DFT results

Crystal  Space group  System  Theory  ΔM_tot of the cell on adding one P atom [μB]
rhombohedral ordered Hf0.8Ti0.2N  #166  P_i  r2SCAN meta-GGA  0.00